Computed values

DFT-r2SCAN gives K2SnSe3 in P-1 a depth of the in-gap state of the self-trapped hole of 1.66 eV and a self-trapping energy of the hole polaron of 0.53 eV.
DFT-r2SCAN predicts that Sr3CaCl4F4 in P4mm has a depth of the in-gap state of the self-trapped hole of 3.08 eV and a self-trapping energy of the hole polaron of 1.24 eV.